According to PBE+U, EuCu₂Sb₂ [P4/nmm, #129] has a unit cell volume (10 atoms) of 227.1 Å³.
At the DFT (r2SCAN) level, KTcOF3 [Cmcm] shows a unit cell volume of 369.8 Å³, a number of formula units Z of 4 and a volume per atom of 15.41 Å³.
At the r2SCAN+rVV10 level, KCaCl3 [Cmcm] shows a unit cell volume (Z = 4) of 537.8 Å³ and a volume per atom of 26.89 Å³.
According to HISS, Cu₄SnSiS₆ [Cm, #8] has a unit cell volume of 455.0 Å³ and a number of formula units Z of 2.
At the DFT (r2SCAN) level, LaRu2Ga2 [I4/mmm] shows a unit cell volume of 190.2 Å³ and a number of atoms in the cell of 10.
At the PET-OMat-S (machine-learned potential) level, YAu5 [P-62m] shows a unit cell volume of 116.9 Å³ and a number of atoms in the cell of 6.
According to r2SCAN+rVV10, PbSc₂Se₄ [Pnma, #62] has a unit cell volume of 682.4 Å³ and a number of formula units Z of 4.
At the optPBE-vdW level, BaCaIr₂O₈ [C2, #5] shows a unit cell volume of 381.7 Å³, a number of atoms in the cell of 24 and a volume per atom of 15.90 Å³.
According to hybrid DFT (HSE06), LaGd₁₅Cu₁₆O₄₈ [R32, #155] has a unit cell volume (hexagonal axes) of 2611 Å³ and a number of atoms in the cell of 240.
At the DFT (LDA) level, rhombohedral elemental antimony [R3̄m, #166] shows a unit cell volume (hexagonal axes) of 178.6 Å³ and a number of atoms in the cell of 6.
At the DFT-PBEsol level, Ba₂AuSb [P4/mmm, #123] shows a unit cell volume (Z = 1) of 133.6 Å³.
According to PET-OMat-S (machine-learned potential), Pb₂Sn₂SeTe₂S [Pm, #6] has a unit cell volume (16 atoms) of 504.3 Å³.
According to DFT (r2SCAN), NbW₂Mo₃ [Imma, #74] has a unit cell volume (Z = 4) of 385.4 Å³.
At the DFT (LDA) level, hafnium titanate [P4̄m2, #115] shows a unit cell volume (6 atoms) of 59.88 Å³.
At the DFT-PBEsol level, TaNbC₂ [R3̄m, #166] shows a unit cell volume (hexagonal axes) of 131.8 Å³, a number of atoms in the cell of 12 and a volume per atom of 10.98 Å³.
According to optB88-vdW, Ti₂Tl [I4/mmm, #139] has a unit cell volume of 112.6 Å³ and a number of atoms in the cell of 6.
According to rev-vdW-DF2, L12 Pt₃Sn [Pm3̄m, #221] has a unit cell volume (Z = 1) of 67.26 Å³.
According to DFT (r2SCAN), Li₂NiH₆ [Fm3̄m, #225] has a unit cell volume (Z = 4) of 258.5 Å³.
At the DFT (r2SCAN) level, Cu [Fm-3m] shows a unit cell volume of 45.95 Å³ and a number of atoms in the cell of 4.
At the r2SCAN+rVV10 level, rutile MnF2 [P42/mnm] shows a unit cell volume (6 atoms) of 77.16 Å³ and a volume per atom of 12.86 Å³.
According to r2SCAN+SOC, BaAgZn₂ [R3m, #160] has a unit cell volume (hexagonal axes) of 307.3 Å³, a number of formula units Z of 3 and a volume per atom of 25.61 Å³.
At the DFT-PBEsol level, BeHg3STe3 [Pmm2] shows a unit cell volume of 226.9 Å³ and a number of atoms in the cell of 8.
At the r2SCAN+rVV10 level, NaPb2InCl8 [P2/m] shows a unit cell volume (12 atoms) of 339.7 Å³ and a volume per atom of 28.31 Å³.
At the r2SCAN+rVV10 level, Al₇As₃S₆ [Cmc2₁, #36] shows a unit cell volume (Z = 4) of 1436 Å³.
At the DFT (r2SCAN) level, LiAg₂In₂ [R3̄m, #166] shows a unit cell volume (hexagonal axes, 15 atoms) of 291.6 Å³.
According to r2SCAN50, magnesium germanium nitride [R3m, #160] has a unit cell volume (hexagonal axes, 12 atoms) of 137.3 Å³.
According to DFT-PBE, CuAg2Sn [Fm-3m] has a unit cell volume of 289.7 Å³ and a number of formula units Z of 4.
According to revPBE, TaNb₂TiN₄ [R3m, #160] has a unit cell volume (hexagonal axes) of 256.0 Å³ and a number of formula units Z of 3.
At the DFT-PBEsol level, OsGa₂ [Fddd, #70] shows a unit cell volume (Z = 8) of 336.4 Å³.
According to r2SCAN+rVV10, KCuTe [P4/nmm, #129] has a unit cell volume (Z = 2) of 158.8 Å³ and a volume per atom of 26.47 Å³.
According to EAM (force field), Zr₂PtCu [P4/mmm, #123] has a unit cell volume of 72.00 Å³ and a number of formula units Z of 1.
According to DFT-PBE, δ-Ni₂Al₃ has a unit cell volume of 69.43 Å³, a number of atoms in the cell of 5 and a volume per atom of 13.89 Å³.